Simulation summary

Formula  Space group  System  Theory  Remark  Net moment [μB per atom]
FeAuAl2  P4/mmm, no. 123  -  DFT (r2SCAN)  -  0.0
Sr3BiF4  P4/mmm, no. 123  -  DFT (r2SCAN)  -  0.0
Cs2CrBr6  Fm-3m, no. 225  uniaxial strain ε = +2% along [110]  optB88-vdW  -  0.3
Ag16Hg8CoSn7Se8S24  Cm, no. 8  -  r2SCAN+rVV10  the magnetic order is undecided  0.0